First-principles data

We ran r2SCAN+U on BaMnO4 (barium manganate) in P212121, #19 and found that its Curie temperature is 30 K, its mean-field estimate of the ordering temperature is 38 K, its θ_CW is 38 K, its magnon band width is 30 meV, its D_sw is 93 meV Å² and its A_exch is 0.41 pJ/m.